{"compound": "Cr2(PO4)(P2O7)", "space_group": "C2/c", "method": "r2SCANh", "calculated minimum direct energy gap [eV]": 0.54, "theoretical density [g cm⁻³]": 3.27, "formation energy ΔE_cp relative to the most competing phases [meV/atom]": 32}
{"compound": "Y3Rh2IrIn3", "space_group": "P-62m", "method": "r²SCAN", "reflectance trough wavelength [nm]": 600, "reflectivity at the dip [%]": 44}
{"compound": "Ag3SiS4", "space_group": "Pmn2_1", "method": "r²SCAN", "shear modulus [GPa]": 10.8, "Young's modulus of elasticity [GPa]": 30.6, "Poisson's ratio σ": 0.41, "theoretical density [g cm⁻³]": 4.62, "bulk modulus under hydrostatic loading [GPa]": 51.3, "universal anisotropy index A^U": 0.69}
{"compound": "YRuIrB2", "space_group": "I-4m2", "method": "r²SCAN", "ΔE_f [eV per atom]": -0.7}